Task: estimate the HSE06 result for triclinic Bi4O11Ta2(0 0 1) (P-1) (half a layer of O termination above O, from the bulk band edges).
Answer: surface ionization energy 7.44 eV

Task: estimate the HSE06 result for orthorhombic S3Sr(0 1 1) (Aea2) (S termination above 2 S, from the bulk band edges).
Answer: surface ionization energy 4.85 eV

Task: estimate the HSE06 result for monoclinic RuSnTe(0 1 0) (P21/c) (Sn termination above Te, from the bulk band edges).
Answer: surface ionization energy 5.25 eV

Task: estimate the r2SCAN result for trigonal BaMo2O8Zn(10-10) (P-3m1) (O (out of MoO2) termination above MoO (out of MoO2) and 2 O, from the bulk band edges).
Answer: surface ionization energy 8.95 eV

Task: estimate the HSE06 result for cubic H6Mg2Ru(1 1 0) (Fm-3m) (half a layer of H termination above Mg2RuH2, from the bulk band edges).
Answer: surface ionization energy 7.09 eV

Q: What does HSE06 give for cubic GaMo4Se8(1 1 1) (F-43m) (Ga termination above Se, from the bulk band edges)?
A: The surface ionization energy is 6.15 eV.

Q: What does r2SCAN give for monoclinic Al4Gd4O11(0 0 1) (Pm) (2 O termination above Gd, Al2O and O, from the bulk band edges)?
A: The surface ionization energy is 3.63 eV.

Task: estimate the r2SCAN result for cubic ordered Sr0.25Ca0.75Cl2(1 1 1) (Pm-3m).
Answer: surface ionization energy 7.61 eV

Task: estimate the HSE06 result for monoclinic CdCu2SSnTe3(1 1 -1) (Cm) (half a layer of Cd termination above S, from the bulk band edges).
Answer: surface ionization energy 5.60 eV

Task: estimate the HSE06 result for the (24-1) surface of NaYO2 (C2/c) (ending in NaYO2 over NaYO2, from the bulk band edges).
Answer: surface ionization energy 5.56 eV

Q: What does r2SCAN give for tetragonal GeInO6Sb(1 0 0) (P42nm) (2 O termination above O, from the bulk band edges)?
A: The surface ionization energy is 8.26 eV.

Task: estimate the HSE06 result for the (010) surface of SnGe3Te4 (Pmn21) (ending in Ge over SnTe4, from the bulk band edges).
Answer: surface ionization energy 4.29 eV